Calculated properties

DFT-PBEsol predicts that tetragonal MgZrSn [P4/nmm] has a softest optical mode frequency at q = 0 (negative if unstable) of 63.46 1/cm. DFT-PBEsol gives rhombohedral CuAlGe2O6 [R3] (at 8 GPa) a softest optical mode frequency at q = 0 (negative if unstable) of 112.7 1/cm.